r2SCAN+rVV10 gives RbNaPuCl6 (P-31c) an energy above hull (E_hull) of 24 meV/atom, a cohesion energy of 3.70 eV/atom, a crystallographic density D_x of 3.22 g/cm^3 and a ΔE_f with SOC of -2.210 eV/atom.

r²SCAN gives ScRh2Sn (I4/mmm) a ⟨V_Bader⟩(Sc) of 9.8 Å3, a ⟨V_Bader⟩(Rh) of 19.2 Å3 and a ⟨V_Bader⟩(Sn) of 17.2 Å3.

r2SCAN with HSE06 band edges predicts that an O vacancy (V_O) in beta-TaON (P2_1/c) (defect formation energy minimized over growth conditions) (remark: further charges may be stable) has a ΔE_f(q = +2) with the Fermi energy at the VBM of -2.88 eV, a ΔE_f(q = +1) with the Fermi energy at the VBM of -0.65 eV and a ΔE_f(q = 0) with the Fermi energy at the VBM of 1.97 eV.

HSE predicts that an As–F defect pair (As_N–F_i) in hexagonal GaN (remark: As_N–F_i can rearrange into a lower defect; the host may rearrange around As_N–F_i(+3)) has a total magnetic moment in charge state +3 of 0 Bohr magnetons.

r²SCAN gives LaAu2In2 (P4/nmm) a ρ × λ (worst axis) of 19.3 ×10⁻¹⁶ Ω m².

r²SCAN gives Ca4Nb2O9 (P6_3/m) a conduction-band effective mass of 2.10 m_e.

r2SCAN+rVV10 predicts that amorphous GeTeSe (atomic ratio Ge:Te:Se = 15:46:39) (remark: a learned potential made the glass) has a mass density ρ_m of 4.97 g/cm^3.

r2SCAN+rVV10 predicts that C10H8Br2CdN2 (C2/c) has an energy separation between the two highest valence bands of 0.02 eV.

r²SCAN predicts that Cs2Mo4O13 (P-1) has a heat of formation of -2.19 eV/atom.

r2SCAN+rVV10 predicts that amorphous Ta31Te69 oxide (remark: a learned potential made the glass; this method failed its lab check; its conductivities tend to be low) has a harmonic (Allen-Feldman) thermal conductivity at 100 K of 0.313 W m-1 K-1, a harmonic (Allen-Feldman) thermal conductivity at 150 K of 0.409 W m-1 K-1, a harmonic (Allen-Feldman) thermal conductivity at 200 K of 0.477 W m-1 K-1, a harmonic (Allen-Feldman) thermal conductivity at 250 K of 0.525 W m-1 K-1, a harmonic (Allen-Feldman) thermal conductivity at 400 K of 0.605 W m-1 K-1 and a harmonic (Allen-Feldman) thermal conductivity at 500 K of 0.631 W m-1 K-1.

r2SCAN+rVV10 predicts that PtTeS (P3m1) has a number of 5d electrons per platinum atom in filled states of 8.5, a Pt 5d-band center vs. E_F (occupied states) of -4.47 eV, a number of 5s electrons per tellurium atom in filled states of 1.9, a Te 5s-band center vs. E_F (occupied states) of -12.18 eV, a number of 5p electrons per tellurium atom in filled states of 3.9 and a Te 5p-band center vs. E_F (occupied states) of -4.31 eV.

GGA-PBEsol gives Be2SSe (P-4m2) an average volume per atom of 15.5 A^3/atom.

r2SCAN+rVV10 predicts that amorphous Si71La21B8 oxynitride with 67% N (remark: a learned potential made the glass) has a longitudinal wave velocity of 6.87 km s⁻¹ and a transverse sound velocity of 3.83 km s⁻¹.

r2SCAN+rVV10 gives La6Bi3SbTe2 (C2/m) (remark: metallic, and in good metals electrons carry most of the heat) a Pugh's ratio B/G of 1.81, a longitudinal elastic wave velocity (v_l) of 3.69 km s⁻¹, a v_t of 2.08 km s⁻¹, a mean acoustic wave velocity of 2.31 km s⁻¹, a Debye characteristic temperature of 210 K and a glass limit of κ_lat of 0.41 W m-1 K-1.

r2SCAN+U shifted to the HSE06 gap predicts that Fe4O5F3 (P1) has a n(0) of 2.47, an electronic dielectric constant of 6.08, a refractive index at 589 nm of 2.43, an optical anisotropy Δn in the long-wavelength limit of 0.687, a Δn(589 nm) of 0.642 and a photon energy hν at the 1 per micron onset of direct absorption of 1.81 eV.

r²SCAN gives LaCoRh2B (P4/mmm) a V_zz(Co) of -8.77 ×10²¹ V/m², an EFG asymmetry (Co) of 0.00, a magnitude of C_Q(Co) of 89.1 MHz, a highest nuclear quadrupole resonance frequency of cobalt of 19.1 MHz, a V_zz(Rh) of -7.93 ×10²¹ V/m² and an EFG asymmetry (Rh) of 0.13.